We ran r²SCAN+rVV10 on germanium ditelluride (I4̄2d, tetragonal) and found that its volume per atom is 34 A^3/atom. We ran r2SCAN on CrMnIrGe (F4̄3m, cubic) and found that its number of 4s electrons per germanium atom in filled states is 1.4, its mean energy of the filled germanium 4s states measured from the Fermi level is -10.68 eV, its number of 4p electrons per germanium atom in filled states is 3.1 and its mean energy of the filled germanium 4p states measured from the Fermi level is -5.39 eV. We ran PET-OMat-S (machine-learned potential) on ordered Sr₀.₅Ca₀.₅O (R3̄m, rhombohedral) (-1.5% biaxial strain in the (11-20) plane) and found that its average κL at 300 K is 7.654 W m-1 K-1, its 300 K lattice thermal conductivity (LTC) transverse to the c axis is 7.738 W m-1 K-1, its lattice contribution to the c-axis thermal conductivity at 300 K is 7.486 W m-1 K-1 and its mean phonon thermal conductivity κph at 300 K, excluding phonon-isotope scattering is 7.700 W m-1 K-1. We ran PBEsol+DMFT on BaVN₃ (Cmcm, orthorhombic) and found that its largest screened d-shell local moment in the paramagnetic phase is 0.033 μ_B and its max. instantaneous d moment is 1.630 μ_B. When DyCr₂Si₂ (I4/mmm, tetragonal) is calculated with r2SCAN, the product of resistivity and electron mean free path along the least favourable axis is 26.0 ×10⁻¹⁶ Ω m². We ran r²SCAN+SOC on Cu2MnIn (Fm-3m) and found that its orbital moment μL of Cu for spins parallel to the a axis is 0.004 μ_B and its orbital moment μL of Mn for spins parallel to the a axis is 0.005 μ_B. When Sr₂PbUS₆ (R3, rhombohedral) is calculated with r²SCAN shifted to the HSE06 gap+SOC, the refractive index in the long-wavelength limit is 2.68, the high-frequency relative permittivity is 7.16, the refractive index at 589 nm is 3.19, the Δn (long-wavelength limit) is 0.002, the optical birefringence at 589 nm is 0.125 and the direct absorption onset at α = 1 μm⁻¹ is 1.56 eV. We ran r2SCAN on Ca2NiRhSn2 (Pmc21) and found that its ΔEf is -0.6 eV atom⁻¹.